Simulation summary

formula & symmetry & system & method & result \\
\hline
BiOsSe & P2$_1$/c & - & r²SCAN & mean Bader basin volume (Bi) 24.1 Å³; mean Bader basin volume (Os) 19.0 Å³; mean Bader basin volume (Se) 21.0 Å³ \\
Na$_2$In$_2$RhO$_6$ & C2/m & - & HSE & calculated band gap 1.29 eV \\
MgY$_4$Ga$_3$ & P4/mmm & neutral Mg vacancy, pure-element reservoirs, 32-atom supercell & r²SCAN & formation energy 0.29 eV \\
LiInGeS4 & I-4 & - & GGA-PBEsol & mean electron effective mass 0.35 electron masses \\